formula & space group & method & density [g/cm³] \\
\hline
SnInZn₂Ba & P4/nmm, no. 129 & DFT (r2SCAN) & 6.56 \\